DFT results

At the PET-OMat-S (machine-learned potential) level, orthorhombic MnAu5 (space group Amm2) (remark: not the ground state) shows a conventional cell volume (Z = 2) of 211.2 Å³. At the PET-OMat-S (machine-learned potential) level, SrCu2Te2 (space group Fmmm) shows a conventional cell volume (20 atoms) of 491.6 Å³ and a volume per atom of 24.58 Å³. According to PET-OMat-S (machine-learned potential), trigonal MgZnMo2N4 (space group P-3m1) has a conventional cell volume of 80.24 Å³ and a number of formula units Z of 1. At the MACE-MPA-0 (machine-learned potential) level, cubic Ba2BiTaO6 shows a conventional cell volume (Z = 4) of 659.4 Å³.